Crystal  Symmetry  Functional  Result
Cu2WTe4  No. 111  r2SCAN+rVV10  electric field gradient Vzz at Cu 1.70 ×10²¹ V/m²; Cu quadrupolar asymmetry parameter ηQ 0.93; Cu quadrupolar coupling constant CQ (absolute value) 9.04 MHz; highest nuclear quadrupole resonance frequency of copper 5.13 MHz; electric field gradient Vzz at W -0.30 ×10²¹ V/m²; W quadrupolar asymmetry parameter ηQ 0.00
Cu3Sc2(SeO3)6  No. 14  r2SCAN+U  electric field gradient Vzz at Sc 2.04 ×10²¹ V/m²; Sc quadrupolar asymmetry parameter ηQ 0.22; Sc quadrupolar coupling constant CQ (absolute value) 10.9 MHz; highest nuclear quadrupole resonance frequency of scandium 2.32 MHz
K2MgI4  No. 11  r2SCAN+rVV10  electric field gradient Vzz at Mg 0.37 ×10²¹ V/m²; Mg quadrupolar asymmetry parameter ηQ 0.12; Mg quadrupolar coupling constant CQ (absolute value) 1.77 MHz; highest nuclear quadrupole resonance frequency of magnesium 0.529 MHz
TlHgAuTe2  No. 13  r2SCAN+rVV10  electric field gradient Vzz at Tl -11.7 ×10²¹ V/m²; Tl quadrupolar asymmetry parameter ηQ 0.50; electric field gradient Vzz at Te -21.2 ×10²¹ V/m²; Te quadrupolar asymmetry parameter ηQ 0.33
CuAu7  No. 225  r2SCAN  electric field gradient Vzz at Cu 0.00 ×10²¹ V/m²
Na2Hf2ZrS6  C2/m  r2SCAN  electric field gradient Vzz at Na -0.32 ×10²¹ V/m²; Na quadrupolar asymmetry parameter ηQ 0.02; Na quadrupolar coupling constant CQ (absolute value) 0.804 MHz; highest nuclear quadrupole resonance frequency of sodium 0.402 MHz; electric field gradient Vzz at Hf -5.88 ×10²¹ V/m²; Hf quadrupolar asymmetry parameter ηQ 0.18
2H-tungsten disulphide  -  r2SCAN+rVV10  electric field gradient Vzz at W -17.6 ×10²¹ V/m²; W quadrupolar asymmetry parameter ηQ 0.00; electric field gradient Vzz at S -4.83 ×10²¹ V/m²; S quadrupolar asymmetry parameter ηQ 0.00; S quadrupolar coupling constant CQ (absolute value) 8.11 MHz; highest nuclear quadrupole resonance frequency of sulfur 4.05 MHz
MgTiMo(PO4)3  No. 161  r2SCAN+U  electric field gradient Vzz at Mg -0.84 ×10²¹ V/m²; Mg quadrupolar asymmetry parameter ηQ 0.00; Mg quadrupolar coupling constant CQ (absolute value) 4.03 MHz; highest nuclear quadrupole resonance frequency of magnesium 1.21 MHz; electric field gradient Vzz at Ti 0.151 ×10²¹ V/m²; Ti quadrupolar asymmetry parameter ηQ 0.00
Rb2PbSi2O7  C2/c  r2SCAN  electric field gradient Vzz at Si 2.51 ×10²¹ V/m²; Si quadrupolar asymmetry parameter ηQ 0.40
Ca3Cu2Sn4  No. 12  r2SCAN  electric field gradient Vzz at Cu 0.30 ×10²¹ V/m²; Cu quadrupolar asymmetry parameter ηQ 0.35; Cu quadrupolar coupling constant CQ (absolute value) 1.58 MHz; highest nuclear quadrupole resonance frequency of copper 0.807 MHz
La3BiMn8O20  Pm  r2SCAN+U  electric field gradient Vzz at Bi 9.78 ×10²¹ V/m²; Bi quadrupolar asymmetry parameter ηQ 0.54; Bi quadrupolar coupling constant CQ (absolute value) 99.8 MHz; highest nuclear quadrupole resonance frequency of bismuth 16.2 MHz
GeCl2·2H2O  No. 14  r2SCAN+rVV10  electric field gradient Vzz at Ge -12.6 ×10²¹ V/m²; Ge quadrupolar asymmetry parameter ηQ 0.66; Ge quadrupolar coupling constant CQ (absolute value) 59.7 MHz; highest nuclear quadrupole resonance frequency of germanium 9.58 MHz
AgBiGe2S6  No. 15  r2SCAN  electric field gradient Vzz at Ge -3.04 ×10²¹ V/m²; Ge quadrupolar asymmetry parameter ηQ 0.54; Ge quadrupolar coupling constant CQ (absolute value) 14.4 MHz; highest nuclear quadrupole resonance frequency of germanium 2.35 MHz
ZrRhZn4  F-43m  r2SCAN  electric field gradient Vzz at Zr 0.00 ×10²¹ V/m²; electric field gradient Vzz at Rh 0.00 ×10²¹ V/m²; electric field gradient Vzz at Zn -0.62 ×10²¹ V/m²; Zn quadrupolar asymmetry parameter ηQ 0.00; Zn quadrupolar coupling constant CQ (absolute value) 1.83 MHz; highest nuclear quadrupole resonance frequency of zinc 0.549 MHz
LiCaPt2Si2  P-3m1  r2SCAN  electric field gradient Vzz at Li 0.04 ×10²¹ V/m²; electric field gradient Vzz at Ca -1.34 ×10²¹ V/m²; Ca quadrupolar asymmetry parameter ηQ 0.00; Ca quadrupolar coupling constant CQ (absolute value) 1.32 MHz; highest nuclear quadrupole resonance frequency of calcium 0.283 MHz; electric field gradient Vzz at Si 3.37 ×10²¹ V/m²
CaIrGaAl  No. 36  r2SCAN  electric field gradient Vzz at Ca -4.02 ×10²¹ V/m²; Ca quadrupolar asymmetry parameter ηQ 0.67; Ca quadrupolar coupling constant CQ (absolute value) 3.97 MHz; highest nuclear quadrupole resonance frequency of calcium 0.809 MHz; electric field gradient Vzz at Ga 9.22 ×10²¹ V/m²; Ga quadrupolar asymmetry parameter ηQ 0.13